Simulation summary

CdSnAsP [I212121], Li incorporated on the Cd sublattice, defect formation energy minimized over growth conditions
functional: r2SCAN+rVV10 with HSE06 band edges
formation energy at the VBM for charge state 0: 0.94 eV
formation energy at the VBM for charge state -1: 0.96 eV

ordered BeGeAs0.5P1.5 [C2], antisite As on the P sublattice, Wyckoff 4c, x = 0.25, y = 0.26, z = 0.77, in the chemical potential limit that most favors the defect
functional: r2SCAN with HSE06 band edges
formation energy at the VBM for charge state 0: 0.05 eV